{"formula": "MgGeO2", "sg": "P4mm", "xc": "DFT-LDA", "unit cell volume (12 atoms) [Å³]": 158.0}
{"formula": "SnGe3", "sg": "P6_3mc", "xc": "GFN1-xTB (tight binding)", "unit-cell volume [Å³]": 209.2, "number of formula units Z": 2}
{"formula": "NbRu5", "sg": "Cmmm", "xc": "r2SCAN meta-GGA", "cell volume V [Å³]": 171.2, "number of formula units Z": 2}
{"formula": "W2Ru3Ga", "sg": "P4/mmm", "xc": "r2SCAN meta-GGA", "volume of the unit cell [Å³]": 85.86, "number of formula units Z": 1}
{"formula": "fluorite-type PtSn2", "xc": "GGA-PBEsol", "cell volume V (Z = 4) [Å³]": 269.4}
{"formula": "MgIn2SnAs4", "sg": "I-42m", "xc": "r2SCAN+rVV10", "cell volume V [Å³]": 443.5, "number of atoms in the cell": 16}
{"formula": "Hf2Ti2N", "sg": "Cmmm", "xc": "r2SCAN+rVV10+SOC", "cell volume V (Z = 2) [Å³]": 164.0}
{"formula": "La2Se2S", "sg": "R-3m", "xc": "rVV10", "unit cell volume (hexagonal axes) [Å³]": 480.9, "number of formula units Z": 3, "volume per atom [Å³]": 32.06}
{"formula": "TaNbMo8", "sg": "P-1", "xc": "r2SCAN meta-GGA", "cell volume V [Å³]": 160.5, "number of formula units Z": 1}
{"formula": "Hf2PdO", "sg": "Cmcm", "xc": "r2SCAN meta-GGA", "cell volume V (Z = 4) [Å³]": 239.5, "volume per atom [Å³]": 14.97}
{"formula": "zinc pyrovanadate", "sg": "P2_1/c", "xc": "r2SCAN meta-GGA", "conventional cell volume (44 atoms) [Å³]": 514.8}
{"formula": "calcium thioaluminate", "sg": "R-3m", "xc": "rVV10", "unit cell volume (hexagonal axes) [Å³]": 475.0, "number of formula units Z": 3}